Computed values

monoclinic Au4BSi in C2/m, #12 by r2SCAN meta-GGA -> mean distance d_avg of the 10 nearest atoms from the Au site 2.848 Å